First-principles data

| Crystal | Symmetry | Case | Functional | Result |
|---|---|---|---|---|
| PbCoS2 | P4/nmm | spins alternating (100) planes | AM05 | density of states within about 0.4 eV of the Fermi energy 0.590 states/eV per atom |
| L12 TaCo$_3$ | Pm$\bar{3}$m, cubic | - | r²SCAN | density of states within about 0.4 eV of the Fermi energy 0.802 states/eV per atom; ω$_{max}$(Γ) of the simulation cell 293.9 1/cm |
| VSn2TaTe7Se | Pm | at 8 GPa | DFT-LDA | density of states within about 0.4 eV of the Fermi energy 0.485 states/eV per atom |
| Hf$_2$ZrS$_4$Te$_2$ | P3m1, trigonal | V$_{\mathrm{Zr}}^{0}$, periodic cell with 36 atoms | rVV10 | density of states within about 0.4 eV of the Fermi energy 0.245 states/eV per atom |